Simulation summary

Sr8Rh3TiO16 (space group I-42m) by r²SCAN => energy above the convex hull 0.0 meV per atom, E_coh 5.39 eV per atom, electronic density of states at the Fermi level N(EF) 0.32 per eV per atom, band-structure Sommerfeld coefficient γ_band 21.3 mJ/(mol K²), D_calc 5.70 g/cc
CrIrTe (space group Amm2) by r²SCAN+rVV10 => energy above the convex hull 139 meV per atom, E_coh 4.84 eV per atom, electronic density of states at the Fermi level N(EF) 0.44 per eV per atom, band-structure Sommerfeld coefficient γ_band 3.09 mJ/(mol K²), D_calc 10.01 g/cc, energy of formation including the spin-orbit interaction -0.216 eV per atom
La8RuIr5 (space group I-4) by r²SCAN => energy above the convex hull 24 meV per atom, E_coh 5.90 eV per atom, electronic density of states at the Fermi level N(EF) 0.60 per eV per atom, band-structure Sommerfeld coefficient γ_band 19.9 mJ/(mol K²), D_calc 9.99 g/cc, energy of formation including the spin-orbit interaction -0.619 eV per atom
LaMg4Ag2 (space group P42/mnm) by r²SCAN => energy above the convex hull 0.0 meV per atom, E_coh 2.57 eV per atom, electronic density of states at the Fermi level N(EF) 0.48 per eV per atom, band-structure Sommerfeld coefficient γ_band 7.91 mJ/(mol K²), D_calc 4.66 g/cc
KFe3Cl12 (space group R3c) by r²SCAN+U+rVV10 => energy above the convex hull 171 meV per atom, electronic density of states at the Fermi level N(EF) 0.35 per eV per atom, band-structure Sommerfeld coefficient γ_band 13.3 mJ/(mol K²), D_calc 2.02 g/cc
CaPt7Sb2P2 (space group I4/mmm) by r²SCAN => energy above the convex hull 65 meV per atom, E_coh 5.10 eV per atom, electronic density of states at the Fermi level N(EF) 0.45 per eV per atom, band-structure Sommerfeld coefficient γ_band 12.7 mJ/(mol K²), D_calc 12.53 g/cc, energy of formation including the spin-orbit interaction -0.583 eV per atom
Zr8Co2Pt (space group C2/m) by r²SCAN => energy above the convex hull 86 meV per atom, E_coh 5.77 eV per atom, electronic density of states at the Fermi level N(EF) 0.80 per eV per atom, band-structure Sommerfeld coefficient γ_band 20.8 mJ/(mol K²), D_calc 7.85 g/cc, energy of formation including the spin-orbit interaction -0.259 eV per atom
Sc6As3TeS2 (space group C2/m) by r²SCAN => energy above the convex hull 52 meV per atom, E_coh 5.13 eV per atom, electronic density of states at the Fermi level N(EF) 0.39 per eV per atom, band-structure Sommerfeld coefficient γ_band 11.0 mJ/(mol K²), D_calc 4.65 g/cc, energy of formation including the spin-orbit interaction -1.714 eV per atom